First-principles data

crystal	space group	theory	result
orthorhombic RuB<sub>2</sub>	-	DFT-LDA	volume of the conventional unit cell 52.56 Å³; number of atoms in the cell 6
B11 AgTi	#129	r²SCAN	volume of the conventional unit cell 68.51 Å³; number of atoms in the cell 4; volume per atom 17.13 Å³